Calculated properties

We ran r2SCAN on InGaTe3 (#169) and found that its volume of the conventional unit cell (Z = 6) is 1035 Å³.
We ran rVV10 on Ga2NI (#156) and found that its volume of the conventional unit cell (16 atoms) is 359.9 Å³.
When Hf2N2Te (#71) is calculated with PBEsol, the volume of the conventional unit cell (10 atoms) is 186.8 Å³.
We ran LDA on CaPdBi (#216) and found that its volume of the conventional unit cell (12 atoms) is 289.4 Å³.
We ran r2SCAN on MgSc2N2F2 (#216) and found that its volume of the conventional unit cell is 734.5 Å³ and its number of formula units Z is 8.
When Sc2GaAl2N5 (R3m) is calculated with HSE06, the volume of the conventional unit cell (hexagonal axes, 30 atoms) is 290.1 Å³.
When Zr4AuAg (#123) is calculated with rMS-RPBEl, the volume of the conventional unit cell is 127.2 Å³ and the number of formula units Z is 1.
When TiCo6Ga5 (#65) is calculated with r2SCAN, the volume of the conventional unit cell is 285.1 Å³ and the number of atoms in the cell is 24.